* BaSrZr₂O₆ (space group No. 38): GGA-PBEsol conventional cell volume 288.6 Å³, number of atoms in the cell 20, volume per atom 14.43 Å³
* Hf₂SnSiO₈ (space group No. 35): LDA+U cell volume (24 atoms) 261.5 Å³
* Na₂Ti₆O₁₃ (space group No. 12): MS2 volume of the conventional unit cell (Z = 2) 511.6 Å³, volume per atom 12.18 Å³
* CsAgBr₂ (space group No. 129): GGA-PBEsol unit cell volume 273.7 Å³, number of atoms in the cell 8